DFT results

crystal; space group; system; method; remark; number of unpaired electrons per defect of charge +2; number of unpaired electrons per defect of charge 0; number of unpaired electrons per defect of charge -1; number of unpaired electrons per defect of charge -2; number of unpaired electrons per defect of charge -3; number of unpaired electrons per defect of charge -4
tetragonal silicon disulfide; #122; point defect Vac_Si; r2SCAN with HSE06 band edges; further charges may be stable; 0.00; 0.00; 1; 0.00; 1; 0.00